Computed values

TiTaO₃ [P2₁] by r²SCAN+U → theoretical band gap 0.00 eV
Zn₃Al₄ [P6/mmm] by r2SCAN meta-GGA → reflectance (450 nm) 90 %, reflectance (550 nm) 90 %, reflectance (633 nm) 90 %, reflectance (650 nm) 90 %
Hf₀.₉Y₀.₁O₁.₆₇N₀.₁₉ on 4H-SiC by r²SCAN with hybrid band edges (remark: a learned potential made the glass) → hole barrier 1.389 eV
C₁₄H₁₂N₄ [P-1] by r²SCAN+rVV10 → energy of formation 0.02 eV per atom
amorphous SbTeSe (atomic ratio Sb:Te:Se = 55:38:7) by r²SCAN+rVV10 (remark: a learned potential made the glass) → density 5.919 g/cm³, Young's modulus 24.132 GPa, mean coordination 2.662, mean bond length 2.873 Å, formation energy 0.009 eV/atom
PtRuCuAl [P42/mmc], on the lattice of PtAgCuAl by DFT (PBEsol) → mean distance to the nearest neighbour 2.676 Å, mean distance from the Ru site to its 12 nearest neighbours 2.723 Å
Sc₃ZrAl₂ [P4/mmm] by r2SCAN meta-GGA → mean Bader charge (Sc) 1.23 e, mean Bader charge (Zr) -0.84 e, mean Bader charge (Al) -1.42 e
α-lead tetragermanate by HSE06 hybrid DFT → theoretical least direct gap 5.14 eV, theoretical band gap with spin-orbit coupling 4.72 eV, theoretical least direct gap with spin-orbit coupling 4.75 eV
Li2AgCuBr4 [Pmn21] by r²SCAN+rVV10 shifted to the HSE06 gap → refractive index at long wavelengths 1.83, electronic permittivity 3.34, refractive index at 589 nm 1.87, birefringence at long wavelengths 0.013, birefringence at 589 nm 0.016, Abbe number 27
γ-Ba₄Ta₂O₉ [P6₃/m], missing oxygen atom (V_O), site 6h at 0.47 0.05 0.25 by r²SCAN with HSE06 band edges (remark: From another starting structure this defect rearranged the whole cell, so a lower form exists, its energies are upper limits, and its levels may be wrong) → unpaired electrons (charge +2) 0.00, unpaired electrons (charge +1) 1, unpaired electrons (charge 0) 0.00, unpaired electrons (charge -1) 1
Nb₄WGe₃ [I4/mcm] by r2SCAN meta-GGA → nearest neighbours (Ge–Ge) 2.56 Å, nearest neighbours (W–W) 2.56 Å, nearest neighbours (W–Ge) 2.67 Å, nearest neighbours (Nb–Ge) 2.68 Å
GaSnON [Pca21] by r²SCAN+rVV10 → theoretical least direct gap with spin-orbit coupling 2.19 eV
Ag₂ZnS₂ [P2₁/c] by vdW-DF → volume 21.4 Å³ per atom
tetragonal strontium dicarbide, +0.5% biaxial strain in the (100) plane by DFT (PBEsol) → lowest optical phonon at the zone centre (negative if imaginary) 194.2 cm⁻¹
ZnGa₂SnP₄ [Pmn2₁] by r2SCAN meta-GGA → density 4.34 g/cm³, energy above competing phases 15 meV/atom, cohesive energy 3.38 eV/atom
ordered MgGe₀.₅Sn₀.₅ [I4/mmm] by HSE06 hybrid DFT → energy of formation -0.05 eV per atom
Pd₉AgSb₂ [P4/mmm] by r2SCAN meta-GGA → mean interband ε2 from 800 to 2500 nm 58
AgGaSeS [I2₁2₁2₁], missing sulfur atom (V_S) by r²SCAN with HSE06 band edges → transition level above valence band (+2/0) 0.67 eV, transition level below conduction band (+2/0) 1.19 eV, transition level above valence band (0/-1) 1.47 eV, transition level below conduction band (0/-1) 0.40 eV
MgAl₄VO₈ [R3m] by r²SCAN+U → elastic constant (C11) 362 GPa, elastic constant (C12) 124 GPa, elastic constant (C13) 118 GPa, elastic constant (C33) 371 GPa, elastic constant (C44) 90.6 GPa, elastic constant (C14) 30.5 GPa
KTcCl₃ [Cc], neutral technetium interstitial (Tcᵢ), 40-atom cell by HSE06 hybrid DFT → theoretical widest gap near the Fermi level 1.576 eV, theoretical gap between filled and empty levels 1.576 eV, net spin moment of the cell 1 μB, largest spin moment on one atom 1.091 μB
TaNbMoMn [P4mm], Fe substituting for Mn, 1 in 8 by r2SCAN meta-GGA → density of states within about 0.4 eV of the Fermi level 0.620 states/eV per atom
Zr₂TiRh [P4/mmm] by DFT (PBEsol) → lowest optical phonon at the zone centre (negative if imaginary) 109.1 cm⁻¹
In₄SnSe₈ [R3m], at 600 K by r²SCAN+rVV10 → lattice thermal conductivity (a) 0.85 W/(m K), lattice thermal conductivity (b) 0.85 W/(m K), lattice thermal conductivity (c) 0.91 W/(m K)
La₂Au₄ZnGe₃ [P-4m2] by r2SCAN meta-GGA → mean Bader charge (La) 1.65 e, mean Bader charge (Au) -0.93 e, mean Bader charge (Zn) 0.33 e, mean Bader charge (Ge) 0.03 e
Ca₄Al₆WO₁₆ [I-4] by r2SCAN meta-GGA → mean electron mass 0.56 electron masses
AgBi₆S₉ [C2/m], neutral missing silver atom (V_Ag), Ag-rich by r²SCAN+rVV10 → unrelaxed formation energy 0.17 eV
V₂WGe₂ [P4/mbm] by PET-OMat-S (machine-learned potential) → volume 14.6 Å³ per atom
ordered Sn₀.₆Si₀.₄ [R3m] by optPBE-vdW → theoretical band gap 0.00 eV
La₃B₂N₄ [Immm] by r2SCAN meta-GGA (remark: without LO-TO splitting) → top optical phonon 1053 cm⁻¹
Sc₃ZrC₃O [Pmmm] by r²SCAN with the coupling to phonons → Sommerfeld coefficient γ in r2SCAN, with any correction for spin-orbit coupling 8.10 mJ/(mol K²)
Zr₃O₃N₂ [Cmc2₁], at 600 K by r2SCAN meta-GGA → lattice thermal conductivity (a) 5.4 W/(m K), lattice thermal conductivity (b) 4.0 W/(m K), lattice thermal conductivity (c) 5.0 W/(m K)
Ca₂Pt₃CuGa₄ [P-4m2], gold incorporated on the copper sublattice (Au_Cu), 1 in 4 by SOGGA → density of states within about 0.4 eV of the Fermi level 0.473 states/eV per atom